r²SCAN gives vanthoffite (Na$_6$MgS$_4$O$_{16}$) a number of 3p electrons per sulfur atom in filled states of 1.2, a barycentre of the filled part of the S 3p band referenced to the valence band edge E$_v$ of -5.90 eV, a number of 2p electrons per oxygen atom in filled states of 5.0 and a barycentre of the filled part of the O 2p band referenced to the valence band edge E$_v$ of -2.58 eV.
r2SCAN+rVV10 gives In$_4$I$_4$Br in C2/m an EFG V$_{zz}$ (Br) of -5.76 ×10²¹ V/m², a η$_Q$(Br) of 0.48, a Br NQCC (absolute value) of 43.0 MHz and a highest pure quadrupole resonance frequency of bromine of 22.3 MHz.
r2SCAN+rVV10 gives Pb4MgSe5 in C2/m a volumetric mass density of 7.59 g/cm^3, a decomposition energy (negative if stable) of 29 meV atom⁻¹ and a cohesive energy per atom of 3.56 eV atom⁻¹.
r²SCAN gives a PdCu$_3$/H-terminated diamond(110) stack an interfacial energy γ of 0.61 J m-2.
r2SCAN+rVV10 gives Tl(0001) on SnO2(101) (rutile structure) an equilibrium interface separation d$_{eq}$ of 2.00 Å.
r²SCAN gives Ga$_2$Rh$_2$Sr in I4/mmm a C$_{abs}$/V of a small sphere in water (400–700 nm) of 21 μm²/μm³ and a C$_{abs}$/V of a small sphere in water (700–1350 nm) of 4.3 μm²/μm³.
r2SCAN+rVV10 predicts that La$_8$AsP$_3$S$_4$ in R$\bar{3}$m has a formation enthalpy of -2.19 eV atom⁻¹.
r²SCAN predicts that TaSe$_4$ in P4/mcc (remark: has imaginary modes) has a largest imaginary phonon frequency of -49 cm⁻¹ and an upper limit of the phonon spectrum of 226 cm⁻¹.